First-principles data

r2SCAN shifted to the HSE06 gap predicts that CuPt-ordered In0.5Ga0.5P (R3m) has a refractive index at 589 nm (across c) of 3.34 and a refractive index at 589 nm (along c) of 3.39.

r2SCAN shifted to the HSE06 gap + spin-orbit coupling predicts that tetragonal LiCaPaF8 (I-4) has a refractive index at 589 nm (across c) of 1.53 and a refractive index at 589 nm (along c) of 1.57.